La2PdIn2 intermetallic (space group C2/m) by r2SCAN => real relative permittivity (n² − k²) at 633 nm -2.3, ε″(633 nm) 17
barium magnesium gallium germanide (Ba2Mg3GaGe4) (space group P-4m2) by r2SCAN => real relative permittivity (n² − k²) at 633 nm 11, ε″(633 nm) 15